Simulation summary

BaCu₂V₂O₈ (I-42d, #122) by r2SCAN+U → mean Bader basin volume (Ba) 22.9 Å³, mean Bader basin volume (Cu) 9.3 Å³, mean Bader basin volume (V) 7.5 Å³, mean Bader basin volume (O) 13.8 Å³
PbInPuBr6 (P-31c) by r2SCAN+U → mean Bader basin volume (Pb) 25.7 Å³, mean Bader basin volume (In) 33.5 Å³, mean Bader basin volume (Pu) 21.7 Å³, mean Bader basin volume (Br) 43.2 Å³